According to r²SCAN, Rb₂ZnGeS₄ (I4̄2m) has an energy of formation of -1.05 eV per atom.
At the r2SCAN+U level, AgNiP₄O₁₂ (C2/c) shows a bulk over shear modulus of 1.79, a longitudinal sound speed of 5.27 km/s, a transverse sound speed of 2.98 km/s, a mean sound speed of 3.32 km/s, a Debye temperature of 426 K and a minimum lattice thermal conductivity of 1.2 W/(m K).
At the r²SCAN level, PaMnC2 (P4/nmm) shows a mean linear thermal expansion at 300 K in the full quasi-harmonic approximation by r2SCAN of 7.5 10⁻⁶/K and a share of the positive part of the expansion at 300 K that modes with a negative Grüneisen parameter cancel, by r2SCAN of 0.00 %.
At the PET-OMat-S (machine-learned potential) level, CsLi₂AsBr₆ (R3̄) shows an elastic constant C44 of 3.33 GPa, a Poisson's ratio (Hill average) of 0.286, a longitudinal speed of sound in a polycrystal of 2.405 km/s, a transverse speed of sound in a polycrystal of 1.317 km/s and an elastic Debye temperature of 133.1 K.
At the r2SCAN+U level, tavorite Fe(SO₄)F (P1̄) shows an electron mass (along [011]) of 8.2 m_e.
At the TASK level, Ba₄AsS₃ (Pm3̄m) shows a density of states within about 0.2 eV of the Fermi level of 0.554 states/eV per atom.
According to HSE, CaPdTe (P6̄m2) (fixed SrPdTe cell) has a calculated band gap of 0.00 eV.
According to HSE06 + SOC, the In₀.₂₅Al₀.₆₈₇₅Ga₀.₀₆₂₅As–GaAsSb (Sb content 31.25%) heterointerface, strained to GaAs₀.₆₈₇₅Sb₀.₃₁₂₅ (001) has an electron barrier from the first layer into the second of -0.387 eV, a hole barrier from the first layer into the second of -0.682 eV, a calculated first layer's gap of 1.89 eV and a calculated second layer's gap of 0.819 eV.
According to SOGGA, V₃Re₄Si (Pmmm) (remark: doubtful: it includes the strain energy of another functional's geometry) has an energy of formation of -0.36 eV per atom.
At the r2SCAN+rVV10 and r2SCAN level, Sb₆O₅F₈ (P1) shows a strongest Raman line of 348 cm-1, a strongest Raman line percent of area of 9, a strongest Raman line efficiency of 69 ×10⁻⁹ per cm per sr, a total Raman efficiency of 770 ×10⁻⁹ per cm per sr and a mean electronic permittivity of 3.36.
At the r²SCAN level, Hf₄Mn₇Ge₆ (Im3̄m) shows an electrons per atom (filled shells, Hf 5d) of 3.2, a band centre from the Fermi level (filled shells, Hf 5d) of -2.62 eV, an electrons per atom (filled shells, Mn 3d) of 5.8, a band centre from the Fermi level (filled shells, Mn 3d) of -2.50 eV, an electrons per atom (filled shells, Ge 4s) of 1.4 and a band centre from the Fermi level (filled shells, Ge 4s) of -9.41 eV.
At the r²SCAN level, Ag₂Ga₃ (C2/c) shows a plasma frequency of 5.55 eV, a rms Fermi velocity of 8.52 ×10⁵ m/s, a resistivity times mean free path of 14.4 ×10⁻¹⁶ Ω m², a lowest plasma frequency of 5.21 eV, a highest plasma frequency of 6.06 eV and a resistivity times mean free path along best axis of 12.6 ×10⁻¹⁶ Ω m².
At the r2SCAN+rVV10 level, amorphous Al₀.₇₃Hf₀.₂Y₀.₀₇O₁.₆ (remark: a learned potential made the glass) shows a Cahill-Pohl minimum thermal conductivity at 300 K of 1.2 W/(m K), a Cahill-Pohl minimum thermal conductivity at high temperature of 1.5 W/(m K), a longitudinal speed of sound of 6.46 km/s and a transverse speed of sound of 3.48 km/s.
According to r²SCAN, KLiHgGe (P2₁/m) has an energy of formation of -0.21 eV per atom.
According to r2SCAN+rVV10, NaTlMgI₄ (P2₁/m) has a calculated least direct gap with spin-orbit coupling of 3.29 eV.
At the r²SCAN level, MnPdAuZn (I4̄m2) shows a field gradient Vzz (Mn) of -0.31 ×10²¹ V/m², a field gradient's asymmetry (Mn) of 0.00, a quadrupole coupling size (Mn) of 2.47 MHz and a highest NQR line (Mn) of 0.741 MHz.